DFT results

crystal, space group, functional, field gradient Vzz (La) [×10²¹ V/m²], field gradient's asymmetry (La), quadrupole coupling size (La) [MHz], highest NQR line (La) [MHz], field gradient Vzz (Al) [×10²¹ V/m²], field gradient Vzz (C) [×10²¹ V/m²]
La3AlC, Pm-3m, r²SCAN, -32.6, 0.00, 162, 34.8, 0.00, 0.00